With r2SCAN, we obtain for a (101)-oriented Sr5InGe2 surface (I4/mcm, #140) (top layer a half layer of In, then Sr) a vertical relaxation of surface indium (negative towards the centre of the slab) of -0.36 Å.
With r2SCAN+U, we obtain for wakefieldite (cerium vanadate) an ab-plane effective electron mass of 1.5 m_0 and an effective electron mass in the c direction of 1.2 m_0.
Calculations on Ba2ZnGe3 (P63/mmc, #194) with r2SCAN yield a partial DOS of Ba 5d states at EF per eV and Ba atom of 0.18, a partial DOS of Zn 3d states at EF per eV and Zn atom of 0.008, a partial DOS of Ge 4s states at EF per eV and Ge atom of 0.018 and a partial DOS of Ge 4p states at EF per eV and Ge atom of 0.14.
With N12-SX, we obtain for VAl (Cmmm, #65) a calculated band-gap energy of 0.00 eV.
With r2SCAN+rVV10 shifted to the HSE06 gap, we obtain for C15H17ClN2O (P-1, #2) a refractive index at 589 nm for light polarized at 8° to a of 1.59, a n (λ = 589 nm, E at 25° to b) of 2.03 and a n(589 nm) at 37° from c of 2.59.
Calculations on CrFePd4 (P4/mmm, #123) with r2SCAN (remark: metallic, and in good metals electrons carry most of the heat) yield a K/G of 2.54, a longitudinal sound velocity vL of 4.97 km s⁻¹, a transverse wave speed cT of 2.52 km s⁻¹, an average sound velocity of 2.83 km s⁻¹, a ΘD of 347 K and a minimal lattice thermal conductivity (k_min) of 0.94 W/m·K.
With r2SCAN with HSE06 band edges, we obtain for the point defect V_Te in MoTeO6 (R-3, #148) (remark: further charges may be stable) a number of unpaired spins in charge state +2 of 0.00, a number of unpaired spins in charge state 0 of 0.00, a number of unpaired spins in charge state -2 of 2 and a number of unpaired spins in charge state -6 of 0.00.
Calculations on Tl3Zn2NiF9 (P-3m1, #164) with r2SCAN+U yield an ab-plane effective electron mass of 1.6 m_0 and an effective electron mass in the c direction of 2.9 m_0.
Calculations on CaCo12B6 (R-3m, #166) with r2SCAN yield a plasma energy of 2.64 eV, a Fermi-surface rms average of vF of 2.28 ×10⁵ m/s, an interconnect figure of merit ρλ of 20.3 ×10⁻¹⁶ Ω m², a lowest Drude plasma frequency of 2.16 eV, a max. plasma freq. of 2.85 eV and a product of bulk resistivity and mean free path (ρ0λ) along the optimal axis of 18.4 ×10⁻¹⁶ Ω m².
With r2SCAN, we obtain for LaScO2Te (Cmcm, #63) a distance between the nearest scandium and oxygen atoms of 2.07 Å, a distance between the nearest lanthanum and oxygen atoms of 2.43 Å and a distance between the nearest lanthanum and tellurium atoms of 3.33 Å.
Calculations on the (001) surface of RbTiSe2 (C2/c) (11.0 Å film) with HSE06 yield an average nearest-neighbor distance ⟨dNN⟩ of 2.694 Å, a separation of the film's two opposite outermost atomic planes of 9.704 Å and a closest atom–atom distance of 2.302 Å.
Calculations on Nb4B3C2 (Cmcm, #63) with r2SCAN yield a R at λ = 450 nm of 57 %, a R at λ = 550 nm of 64 %, a R at λ = 633 nm of 58 % and a R at λ = 650 nm of 58 %.